{"formula": "scandium aluminum arsenide (Sc6AlAs2)", "sg": "P-62m", "xc": "DFT-r2SCAN", "E_hull [meV atom⁻¹]": 49, "cohesive energy [eV/atom]": 4.54, "density of states at the Fermi level [per eV per atom]": 0.51, "band-structure Sommerfeld coefficient γ_band [mJ/(mol K²)]": 10.89, "mass density [g/cm3]": 3.92}
{"formula": "Mg-In-Sn compound Mg3InSn2", "sg": "C2/c", "xc": "DFT-r2SCAN", "E_hull [meV atom⁻¹]": 125, "cohesive energy [eV/atom]": 2.41, "density of states at the Fermi level [per eV per atom]": 0.32, "band-structure Sommerfeld coefficient γ_band [mJ/(mol K²)]": 4.50, "mass density [g/cm3]": 4.87, "spin-orbit-corrected formation energy per atom [eV/atom]": -0.071}